{"compound": "Sr2Ge2Si", "space_group": "C2/m", "method": "r²SCAN, harmonic, at constant volume", "constant-volume heat capacity at 298 K (r2SCAN, harmonic approximation) [J/(mol K)]": 118.0}